DFT results

* FePd3Ni4 [I4/mmm]: r²SCAN volume of the unit cell (Z = 2) 199.9 Å³
* zinc-blende BeSe: RPBE unit-cell volume 143.3 Å³, number of formula units Z 4, volume per atom 17.91 Å³
* Ba3MgCd2O6 [C2]: MACE-MPA-0+D3(BJ) (machine-learned potential) volume of the conventional unit cell 454.7 Å³, number of atoms in the cell 24
* Ru2Ni3AlSi4 [Cmmm]: MACE-MPA-0 (machine-learned potential) unit cell volume 237.5 Å³, number of atoms in the cell 20
* 4H-Ag: MACE-MPA-0 (machine-learned potential) cell volume 72.10 Å³, number of atoms in the cell 4
* Ba2Au6Tl5In [Pm]: r2SCAN+D3(BJ)-ATM unit cell volume 359.0 Å³, number of atoms in the cell 14
* TiRh5Ir4 [C2/m]: r²SCAN conventional cell volume (40 atoms) 560.0 Å³, volume per atom 14.00 Å³
* Ta4AlC3 MAX phase: PBE+D3 unit cell volume (Z = 2) 201.8 Å³
* La2Te3O12 [C2/c]: r²SCAN unit cell volume (Z = 4) 934.3 Å³
* Ti2As2TeSe [Imm2]: HSE unit cell volume 224.5 Å³, number of formula units Z 2
* Mg3InAlO6 [R3m]: GGA-PBEsol cell volume V (hexagonal axes, 33 atoms) 392.6 Å³
* TiTa2GeC4 [R3m]: GGA-PBEsol unit cell volume (hexagonal axes, Z = 3) 255.7 Å³